First-principles data

Calculations on YAgAu2Al2 (space group No. 164) with r²SCAN (remark: metallic, and in good metals electrons carry most of the heat) yield a bulk-to-shear modulus ratio of 2.32, a speed of longitudinal sound waves of 4.13 km s⁻¹, a transverse wave speed c_T of 2.16 km s⁻¹, an average sound velocity of 2.42 km s⁻¹, a θ_Debye of 270 K and a minimum lattice thermal conductivity of 0.66 W/m-K. Calculations on Hf2TaIr (space group No. 123) (with the lattice vectors of Hf2TaNi) with GGA-PBEsol yield a lowest zone-center optical phonon frequency (negative if imaginary) of 108.4 cm-1. Calculations on VO(H2PO4)2 (space group No. 130) with r²SCAN+U yield a bulk modulus B_0 of 49 GPa. With HSE, we obtain for Cd2InBiO6 (space group No. 146) (remark: without LO-TO splitting) a highest Γ-point phonon frequency of 648 cm-1.